{"formula": "Ba4Au3Ge20", "sg": "Pm-3n", "xc": "DFT-PBE", "unit-cell volume [Å³]": 1319, "number of atoms in the cell": 54}
{"formula": "monoclinic Na₂Te₅", "sg": "C2/m", "xc": "DFT-r2SCAN", "unit cell volume (14 atoms) [Å³]": 479.6, "volume per atom [Å³]": 34.26}
{"formula": "orthorhombic NbOBr₂F", "sg": "Imm2", "xc": "rev-vdW-DF2", "unit cell volume [Å³]": 244.3, "number of formula units Z": 2}
{"formula": "Lu2MgSnO6", "sg": "P21/c", "xc": "PBE0", "unit cell volume [Å³]": 233.0, "number of formula units Z": 2}
{"formula": "Al4Te2SeS", "sg": "Pm", "xc": "DFT-PBE", "volume of the conventional unit cell [Å³]": 233.2, "number of formula units Z": 1, "volume per atom [Å³]": 29.15}
{"formula": "hexagonal Cs₂KAs", "sg": "P6₃/mmc", "xc": "DFT-PBE", "cell volume (8 atoms) [Å³]": 481.5}
{"formula": "cubic Mg₄B₆O₁₃", "sg": "I4̄3m", "xc": "DFT-r2SCAN", "cell volume V (Z = 2) [Å³]": 417.7}
{"formula": "tetragonal MgPd₆Ga", "sg": "P4/mmm", "xc": "rev-vdW-DF2", "volume of the conventional unit cell (8 atoms) [Å³]": 121.7, "volume per atom [Å³]": 15.21}
{"formula": "rhombohedral CdSiN₂", "sg": "R3m", "xc": "r2SCAN+rVV10", "conventional cell volume (hexagonal axes) [Å³]": 145.4, "number of formula units Z": 3}
{"formula": "Ba4CaZn", "sg": "P4/mmm", "xc": "DFT-r2SCAN", "unit cell volume (Z = 1) [Å³]": 304.9}
{"formula": "orthorhombic MgAuZn", "sg": "Pnma", "xc": "r2SCAN+rVV10", "conventional cell volume [Å³]": 207.5, "number of formula units Z": 4, "volume per atom [Å³]": 17.29}
{"formula": "tetragonal BaIn₂PbBi", "sg": "I4̄m2", "xc": "DFT-r2SCAN", "conventional cell volume [Å³]": 338.0, "number of formula units Z": 2}